DFT results

formula; symmetry; system; functional; remark; result
NaY(PO4)F (110); C2/m; F termination above O, from the bulk band edges; r2SCAN; -; surface ionisation energy 7.08 eV
Ag2PdCl4; Cmce; -; r²SCAN+SOC; The undoped crystal's own electrons and holes change the coefficient by 10 μV/K or more up to 10¹⁸ per cm³ at 900 K, and the second set's often at heavier doping and lower temperature too. Those values hang on the gap, and on giving electrons and holes the same relaxation time. r2SCAN usually makes a gap too narrow. HSE06 gives these bands a gap of 2.32 eV; "relaxation-time-normalized electrical conductivity of the undoped crystal parallel to the a axis at 600 K 0.00027 ×10¹⁸ per Ω m s; relaxation-time-normalized electrical conductivity of the undoped crystal parallel to the a axis at 900 K 0.017 ×10¹⁸ per Ω m s; undoped electrical conductivity over relaxation time along the b axis at 600 K 0.00018 ×10¹⁸ per Ω m s; undoped electrical conductivity over relaxation time along the b axis at 900 K 0.012 ×10¹⁸ per Ω m s; undoped electrical conductivity over relaxation time along the c axis at 600 K 0.00021 ×10¹⁸ per Ω m s; undoped electrical conductivity over relaxation time along the c axis at 900 K 0.015 ×10¹⁸ per Ω m s"
Hf2TeS6; C2/m; N on S's site, site 4i at 0.17 0 0.58, in the growth that favours it most; r²SCAN+rVV10 with HSE06 band edges; further charges may be stable; defect formation enthalpy with the Fermi energy at midgap 1.65 eV
Mg3Cd3Se2Te4; P3m1; -0.5% equibiaxial strain in (0001); PBEsol; -; min. optical phonon freq. at Γ (imag. as negative) 19.92 cm⁻¹
In0.875Ga0.125P/InAs0.1875P0.8125 on InP(001); -; -; HSE06+SOC; -; "conduction-band offset (InAs0.1875P0.8125 minus In0.875Ga0.125P) -0.100 eV; valence-band offset (In0.875Ga0.125P minus InAs0.1875P0.8125) -0.079 eV; theoretical energy gap of In0.875Ga0.125P 1.345 eV; theoretical energy gap of InAs0.1875P0.8125 1.166 eV"
Ba2Sr3Al6; P-6m2; -; r2SCAN; -; "Bader volume averaged over Ba sites 32.2 Å³; Bader volume averaged over Sr sites 22.2 Å³; Bader volume averaged over Al sites 33.8 Å³"
Pt3Se4; R-3m; I substituting for Se (site 2 of 2), 1 in 16; r²SCAN+rVV10; -; "lattice parameter along the a axis 3.756 Å; c-axis lattice parameter 35.21 Å; average distance from the dopant site to its 3 nearest neighbors 2.641 Å; change in cell volume per atom 2.501 %"
CaV3O(PO4)3; P21; -; HSE06; -; theoretical bandgap 2.37 eV
TaCo; Pm-3m; -1% biaxial strain in the (001) plane; r²SCAN+SOC; not the ground state; magnetization M 0.91 Bohr magnetons per atom
La6Ag3Al; P21/m; -; r2SCAN; -; "plasma frequency ωp 1.57 eV; root-mean-square Fermi velocity 1.71 ×10⁵ m/s; bulk resistivity × electron mean free path 37.5 ×10⁻¹⁶ Ω m²; lowest Drude plasma frequency 1.36 eV; maximum plasma energy ħω_p 1.84 eV; figure of merit ρλ along the optimal transport axis 29.1 ×10⁻¹⁶ Ω m²"
Li4CrO4; Cmcm; -; r²SCAN+U; -; magnetization M 0.22 Bohr magnetons per atom
ScIr3Si7; R-3c; -; r²SCAN+SOC; The undoped crystal's own electrons and holes change the coefficient by 10 μV/K or more up to 10²⁰ per cm³ at 300 K, up to 10²⁰ at 600 K and up to 10²⁰ at 900 K, and the second set's often at heavier doping and lower temperature too. Those values, of which some even have their sign reversed, hang on the overlap, and on giving electrons and holes the same relaxation time. HSE06 gives these bands no gap; "intrinsic Seebeck coefficient at 300 K with DOS scattering 38 uV/K; intrinsic Seebeck coefficient at 600 K with DOS scattering 49 uV/K; intrinsic Seebeck coefficient at 900 K with DOS scattering 54 uV/K"
DyIrSi3; I4mm; ε_[100] = +1%, uniaxial; HSE06; -; theoretical bandgap 0.00 eV
LuTe3; Cmcm; -; r²SCAN+rVV10; -; "bulk layer spacing d 12.68 Å; minimum interlayer atom–atom distance 4.29 Å"
ZrTi5Sn3; P63/mcm; -; r2SCAN; -; magnetization M 0.00 Bohr magnetons per atom
LaPdZnAl2; Imm2; -; r2SCAN; -; "magnitude of the Pd quadrupole coupling constant 27.3 MHz; max. NQR freq. (Pd) 8.00 MHz; Vzz(Zn) 1.74 ×10²¹ V/m²; Zn quadrupolar asymmetry parameter ηQ 0.71; magnitude of the Zn quadrupole coupling constant 5.14 MHz; max. NQR freq. (Zn) 1.43 MHz"
monoclinic Cu2SnS3(010)/cubic PbSe(110) interface; -; -; r²SCAN+rVV10 with HSE06 band edges; -; valence-band offset (Cu2SnS3 minus PbSe) -0.43 eV
rippite (KNbSi2O7); -; -; r2SCAN; -; highest LO frequency of the IR-active modes 1277 cm⁻¹
ErHBrCl; P-3m1; -; r²SCAN+rVV10; 4f levels left out; theoretical bandgap 4.43 eV
La4VOSe6; P63mc; -; r2SCAN; -; magnetization M 0.00 Bohr magnetons per atom
LiTlNpF6; P-31c; -; r²SCAN shifted to the HSE06 gap; -; "long-wavelength limit of the optical refractive index n∞ 1.54; electronic part of the relative permittivity (εel) 2.36; refractive index at 589 nm 1.55; long-wavelength Δn 0.015; birefringence at 589 nm 0.015; Abbe value 58"
Heusler Cu2ZrAl; Fm-3m; -; r2SCAN; -; "1D u_rms(Cu) at 298 K 0.103 Å; 1D u_rms(Zr) at 298 K 0.078 Å; 1D u_rms(Al) at 298 K 0.078 Å"
P63/mmc BN(0001) on F-43m TiCoSb(110); -; -; r²SCAN+rVV10; -; "ideal work of separation (W_sep) 0.40 J m-2; d_min (film–substrate) 2.24 Å; interface dipole potential step ΔV -0.76 eV"
HgSO4; Pmn21; -; r2SCAN; without LO-TO splitting; highest-frequency Γ mode without LO–TO splitting 1129 cm⁻¹